With ensemble Monte Carlo (on r²SCAN's valleys corrected by HSE06, with an input set by hand), we obtain for LiHgGaTe3 (C2221) (bands: hse06, direction: fastest, kelvin: 300, field: 100, length: 50, height: 0.8) (remark: with an input chosen by hand) an electron v_d,max of 1.15 10⁷ cm/s, an electric field to reach 90% of the maximum electron drift velocity of 16 kV/cm, a field strength at which the electron drift velocity v_d peaks of 21 kV/cm, a percentage fall in electron velocity from its maximum on doubling the field of 31 %, an electron drift velocity at 100 kV/cm of 0.51 10⁷ cm/s and an average electron energy at 100 kV/cm of 0.823 eV.